{"compound": "SO2 (sulfur(IV) oxide)", "space_group": "P212121", "method": "rVV10", "wavenumber of the lowest-lying optical phonon at the Brillouin zone centre (negative if imaginary) [1/cm]": 58.85}
{"compound": "SrAg5", "space_group": "F-43m", "system": "at 1.5 GPa", "method": "HISS", "wavenumber of the lowest-lying optical phonon at the Brillouin zone centre (negative if imaginary) [1/cm]": 53.93}
{"compound": "LuNi2Si2", "space_group": "I4/mmm", "method": "PET-OMat-S (machine-learned potential)", "wavenumber of the lowest-lying optical phonon at the Brillouin zone centre (negative if imaginary) [1/cm]": 134.3}
{"compound": "BaCd2O3", "space_group": "P-3m1", "method": "LDA", "wavenumber of the lowest-lying optical phonon at the Brillouin zone centre (negative if imaginary) [1/cm]": 75.57}
{"compound": "BaIr3B2", "space_group": "P6/mmm", "method": "LDA", "wavenumber of the lowest-lying optical phonon at the Brillouin zone centre (negative if imaginary) [1/cm]": 88.30}
{"compound": "NaInS2", "space_group": "P3m1", "method": "GGA-PBEsol", "wavenumber of the lowest-lying optical phonon at the Brillouin zone centre (negative if imaginary) [1/cm]": 89.19, "orientationally averaged electronic relative permittivity ε_r,∞": 5.520, "static refractive index n(0) averaged over directions": 2.350}
{"compound": "Ca2SnF8", "space_group": "C2/m", "method": "r²SCAN", "wavenumber of the lowest-lying optical phonon at the Brillouin zone centre (negative if imaginary) [1/cm]": 109.2, "orientationally averaged electronic relative permittivity ε_r,∞": 2.166, "static refractive index n(0) averaged over directions": 1.472}
{"compound": "HgSnS2", "space_group": "P63mc", "method": "LDA", "wavenumber of the lowest-lying optical phonon at the Brillouin zone centre (negative if imaginary) [1/cm]": 15.71}
{"compound": "BaSrCrTaO6", "space_group": "F-43m", "system": "at 6 GPa", "method": "HSE", "remark": "not the ground state", "wavenumber of the lowest-lying optical phonon at the Brillouin zone centre (negative if imaginary) [1/cm]": 80.66}
{"compound": "Al3NAs2", "space_group": "I-4m2", "system": "at 12 GPa", "method": "r²SCAN", "wavenumber of the lowest-lying optical phonon at the Brillouin zone centre (negative if imaginary) [1/cm]": 76.24, "lattice thermal conductivity (κ_xx + κ_yy + κ_zz)/3 at 300 K [W/(m·K)]": 22.15, "in-plane (⊥ c) lattice thermal conductivity at 300 K [W/(m·K)]": 28.08, "orientation-averaged phonon thermal conductivity at 300 K for isotopically pure material [W/(m·K)]": 22.15}
{"compound": "MgHfSiO5", "space_group": "Cc", "system": "on the lattice of MgTiSiO5", "method": "GGA-PBEsol", "wavenumber of the lowest-lying optical phonon at the Brillouin zone centre (negative if imaginary) [1/cm]": -37.80, "orientationally averaged electronic relative permittivity ε_r,∞": 3.490, "static refractive index n(0) averaged over directions": 1.868}
{"compound": "Ta3Sn", "space_group": "Cmcm", "method": "GGA-PBEsol", "wavenumber of the lowest-lying optical phonon at the Brillouin zone centre (negative if imaginary) [1/cm]": -102.8}
{"compound": "HgPb2Sn2Te5", "space_group": "Imm2", "method": "r²SCAN", "wavenumber of the lowest-lying optical phonon at the Brillouin zone centre (negative if imaginary) [1/cm]": -27.73}
{"compound": "CdHg3STe3", "space_group": "R3m", "method": "Stillinger-Weber (force field)", "wavenumber of the lowest-lying optical phonon at the Brillouin zone centre (negative if imaginary) [1/cm]": 54.80}
{"compound": "Pt3Cd", "space_group": "Pm-3m", "system": "on the lattice of Pt3In", "method": "GGA-PBEsol", "wavenumber of the lowest-lying optical phonon at the Brillouin zone centre (negative if imaginary) [1/cm]": 112.3, "dimensionless electron–phonon coupling λ_el-ph": 0.426, "electronic mean free path at T = 300 K [nm]": 6.657}
{"compound": "SrPtSi3", "space_group": "I4mm", "method": "HSE", "wavenumber of the lowest-lying optical phonon at the Brillouin zone centre (negative if imaginary) [1/cm]": 124.8}
{"compound": "Sr2IrZnC", "space_group": "P4/mmm", "method": "GGA-PBEsol", "wavenumber of the lowest-lying optical phonon at the Brillouin zone centre (negative if imaginary) [1/cm]": 13.92}
{"compound": "Ru7Ni3", "space_group": "C2/m", "method": "SevenNet-l3i5 (machine-learned potential)", "wavenumber of the lowest-lying optical phonon at the Brillouin zone centre (negative if imaginary) [1/cm]": 63.12}
{"compound": "YZr2Au3", "space_group": "P4/mmm", "method": "PET-OMAD-S (machine-learned potential)", "wavenumber of the lowest-lying optical phonon at the Brillouin zone centre (negative if imaginary) [1/cm]": 46.74}
{"compound": "BaSrPb2O6", "space_group": "Imm2", "method": "GGA-PBEsol", "wavenumber of the lowest-lying optical phonon at the Brillouin zone centre (negative if imaginary) [1/cm]": -74.59}
{"compound": "GeAsSe", "space_group": "Pnna", "system": "+2.25% uniaxial strain along [010]", "method": "r2SCAN+D3(BJ)", "wavenumber of the lowest-lying optical phonon at the Brillouin zone centre (negative if imaginary) [1/cm]": 22.70}
{"compound": "Ge3S2Se4", "space_group": "P-3m1", "method": "vdW-DF2", "wavenumber of the lowest-lying optical phonon at the Brillouin zone centre (negative if imaginary) [1/cm]": 25.60}
{"compound": "LiYRhSb", "space_group": "F-43m", "method": "PET-OMAD-S (machine-learned potential)", "wavenumber of the lowest-lying optical phonon at the Brillouin zone centre (negative if imaginary) [1/cm]": 125.0, "lattice thermal conductivity (κ_xx + κ_yy + κ_zz)/3 at 300 K [W/(m·K)]": 3.358, "orientation-averaged phonon thermal conductivity at 300 K for isotopically pure material [W/(m·K)]": 3.382}
{"compound": "Co2NiAl3", "space_group": "C2/m", "system": "-3% biaxial strain in the (001) plane", "method": "PET-OMat-S (machine-learned potential)", "wavenumber of the lowest-lying optical phonon at the Brillouin zone centre (negative if imaginary) [1/cm]": 160.3}